First-principles data

formula & space group & system & functional & result \\
\hline
orthorhombic LiTl$_2$AgSe$_2$ & Ibam, no. 72 & - & r²SCAN+rVV10 & E_above_hull 15 meV atom⁻¹; cohesive energy (E$_{coh}$) 3.08 eV atom⁻¹; mass density 7.77 g/cm^3; spin-orbit-corrected formation energy per atom -0.555 eV atom⁻¹ \\
trigonal RbScGeBr$_6$ & P312, no. 149 & - & r²SCAN+rVV10 & zz component of the Br electric-field-gradient tensor in its principal axis system -14.2 ×10²¹ V/m²; bromine electric field gradient (EFG) asymmetry parameter 0.46; magnitude of e²qQ/h at the Br site 106 MHz; highest-frequency Br NQR line 54.7 MHz \\
orthorhombic Co$_6$Ga$_5$Ge & Cmmm, no. 65 & - & r2SCAN & product of resistivity and electron mean free path along the least favourable axis 19.7 ×10⁻¹⁶ Ω m² \\
monoclinic Rb$_2$LiUTe$_4$ & P2/m, no. 10 & - & r²SCAN+rVV10 & zz component of the Li electric-field-gradient tensor in its principal axis system 0.014 ×10²¹ V/m²; lithium electric field gradient (EFG) asymmetry parameter 0.27; magnitude of e²qQ/h at the Li site 0.013 MHz; highest-frequency Li NQR line 0.007 MHz \\
Rb2SnSi3O9 & P63/m & at 600 K & r2SCAN & intragrain lattice thermal conductivity along a for a grain size of 100 nm 1.3 W/m·K; lattice contribution to the thermal conductivity along b within one grain of size 100 nm 1.3 W/m·K; phonon thermal conductivity in the c direction inside one 100 nm grain 1.6 W/m·K \\
GdMnTeO6 & C2/c & - & r²SCAN+U & avg. Bader charge (Gd) 2.30 e; avg. Bader charge (Mn) 1.85 e; avg. Bader charge (Te) 3.44 e; avg. Bader charge (O) -1.27 e \\
hexagonal Ti$_2$MoRuN$_4$ & P$\bar{6}$m2, no. 187 & - & HISS & average DOS within approximately ±0.2 eV of the Fermi level 0.374 states/eV per atom \\
Sc2RuRh & P4/mmm & - & r2SCAN & product of resistivity and electron mean free path along the least favourable axis 10.2 ×10⁻¹⁶ Ω m² \\